PET-MAD-S 1.6 (machine-learned potential) gives CN<sub>2</sub>Ta<sub>2</sub>W [Amm2] a unit cell volume (12 atoms) of 128.4 Å³.
DFT-PBEsol gives CaCd [Pnma] a volume of the conventional unit cell (8 atoms) of 229.0 Å³.